r²SCAN run on BaLaCuO2(BO3) [P4bm] finished: hull distance = 0.0 meV/atom, cohesive energy per atom = 6.09 eV per atom, ρ_calc = 6.12 g/cm^3
r2SCAN+rVV10 run on CdPaCl6 [R-3] finished: hull distance = 35 meV/atom, cohesive energy per atom = 3.94 eV per atom, ρ_calc = 4.25 g/cm^3, ΔE_f with SOC = -1.934 eV per atom
r²SCAN run on CeAcTaN4 [Cmcm] finished: hull distance = 53 meV/atom, cohesive energy per atom = 6.44 eV per atom, ρ_calc = 9.39 g/cm^3, ΔE_f with SOC = -1.490 eV per atom
r²SCAN run on Ca3B2N4 [Pnnm] finished: hull distance = 0.0 meV/atom, cohesive energy per atom = 5.56 eV per atom, ρ_calc = 2.52 g/cm^3 [measured: Ca3B2N4 (β, cubic, Im-3m): density = 2.511 g/cm³ (calculated from X-ray cell)]
r2SCAN+rVV10 run on EuAl2Te4 [P4/nbm] finished: hull distance = 0.0 meV/atom, cohesive energy per atom = 3.81 eV per atom, ρ_calc = 5.29 g/cm^3, ΔE_f with SOC = -0.954 eV per atom
r2SCAN+U run on Fr2RbFeF6 [Fm-3m] finished: hull distance = 0.0 meV/atom, ρ_calc = 5.77 g/cm^3, ΔE_f with SOC = -2.921 eV per atom
r²SCAN run on YMoN3 [P21/m] finished: hull distance = 17 meV/atom, cohesive energy per atom = 5.92 eV per atom, ρ_calc = 4.91 g/cm^3
r2SCAN+rVV10 run on Bi2OSF2 [Pmc21] finished: hull distance = 64 meV/atom, cohesive energy per atom = 3.80 eV per atom, ρ_calc = 8.18 g/cm^3, ΔE_f with SOC = -1.526 eV per atom
r2SCAN+rVV10 run on yttrium monobromide [R-3m] finished: hull distance = 4 meV/atom, cohesive energy per atom = 4.38 eV per atom, ρ_calc = 4.63 g/cm^3
r²SCAN run on ScAuGe [F-43m] finished: hull distance = 11 meV/atom, cohesive energy per atom = 4.55 eV per atom, ρ_calc = 8.62 g/cm^3, ΔE_f with SOC = -0.808 eV per atom
r2SCAN+U+rVV10 run on Na2TlMnCl8 [P-1] finished: hull distance = 25 meV/atom, ρ_calc = 3.28 g/cm^3, ΔE_f with SOC = -1.368 eV per atom
r2SCAN+rVV10 run on CsTl2NbSe4 [I222] finished: hull distance = 70 meV/atom, cohesive energy per atom = 3.73 eV per atom, ρ_calc = 5.65 g/cm^3, ΔE_f with SOC = -0.817 eV per atom